Calculated properties

Within PET-OMat-S (machine-learned potential), Ba1 Bi1 in P-62m, no. 189 is found to have a volume per atom of 47 Å^3/atom.